Calculated properties

According to r²SCAN+rVV10 with HSE06 band edges, a Mg substitutional on Cu (Mg_Cu) in stannite Cu2ZnSiTe4 (remark: further charges may be stable) has a trap level Et − Ev (0/+1) of 1.01 eV and a trap depth Ec − Et (0/+1) of 0.02 eV.
At the HSE06 + SOC level, Ag2HgGeTe2Se2 (C2, monoclinic) shows an intrinsic Seebeck coefficient at 300 K of -460 uV/K, an intrinsic Seebeck coefficient at 600 K of -265 uV/K and an intrinsic Seebeck coefficient at 900 K of -191 uV/K.